Simulation summary

NaScBi2Sb2 [Pm]; GGA-PBE; volume of the unit cell 169.3 Å³; number of atoms in the cell 6; volume per atom 28.21 Å³
orthorhombic ZnGeAs2 [No. 33]; GGA-PBEsol; volume of the unit cell (16 atoms) 357.6 Å³; volume per atom 22.35 Å³